DFT results

Calculations on La1 N4 Sc3 [P4/mmm, tetragonal] with PBEsol (remark: without LO-TO splitting) yield an ω_max(Γ) of 594 cm^-1.
With r2SCAN, we obtain for Cu2CdO3 [Pmmn] a volume of 11.8 A^3/atom.
With PBEsol, we obtain for Ge1 S1 Sc2 [R-3m, rhombohedral] an electrical resistivity at 300 K of 34.3 uOhm cm.
Calculations on Ni1 Sn1 [P63/mmc, hexagonal] (+0.75% uniaxial strain parallel to [0001]) with PET-MAD-S 1.6 (machine-learned potential) (remark: without LO-TO splitting) yield an ω_max(Γ) of 252 cm^-1.
Calculations on Au1 Ga3 Mg3 [C2/m, monoclinic] with r2SCAN yield a CIE 1976 lightness of 85, an a* of 1, a b* value of -3 and a colour coordinate C* (CIELAB) of 3.
With PBEsol, we obtain for a (001) film of MgHf4N5 (about 9 Å thick ({100} on the underlying cubic axes)) a work function of 2.02 eV.
With LDA, we obtain for As1 Na2 Rb1 [Fm-3m, cubic] a reciprocal of the direction-averaged inverse hole effective mass of 0.119 m0.
Calculations on Li5 P1 Te1 [P4/mmm, tetragonal] with r2SCAN yield a calculated band gap of 1.55 eV.